compound, symmetry, case, method, remark, charge-state transition level (+/-) referenced to the VBM [eV], charge-state transition level (+/-) under the CBM [eV]
Sr2BiV3O11, P-1, "Li_Sr center, site 2i at 0.16 0.61 0.86", r2SCAN with HSE06 band edges, further charges may be stable, 0.95, 3.10